Calculated properties

PET-OMat-S (machine-learned potential) predicts that ZrNiRh$_{2}$ intermetallic in Pmmm has a bulk elastic modulus of 193 GPa.
r²SCAN+U gives BiFeO(AsO$_{4}$) in P$\bar{1}$ a bulk elastic modulus of 68 GPa.
r²SCAN gives MgPdGa$_{5}$ intermetallic in P4/mmm a bulk elastic modulus of 77 GPa.
r²SCAN+U predicts that MgV$_{3}$O$_{6}$ (magnesium vanadium oxide) in P1 has a bulk elastic modulus of 103 GPa.
r²SCAN predicts that HgTaO$_{3}$ (mercury tantalum oxide) in I4$_{1}$22 has a bulk elastic modulus of 129 GPa.
DFT-LDA predicts that orthorhombic indium monosulfide has a bulk elastic modulus of 43 GPa.
GGA-PBEsol gives NaLiMgS$_{2}$ (sodium lithium magnesium sulfide) in P3m1 a bulk elastic modulus of 38 GPa.
r²SCAN+U predicts that MgInVO4 in P41 has a bulk elastic modulus of 160 GPa.
r²SCAN predicts that Ti6AlBi2 in P-62m has a bulk elastic modulus of 105 GPa.
r²SCAN predicts that YTi6Ge4 in R-3m has a bulk elastic modulus of 115 GPa.
r²SCAN gives Mg$_{2}$Mn$_{3}$VS$_{8}$ (magnesium manganese vanadium sulfide) in C2/m a bulk elastic modulus of 72 GPa.
r²SCAN+U predicts that Li4MoO5 in Cc has a bulk elastic modulus of 74 GPa.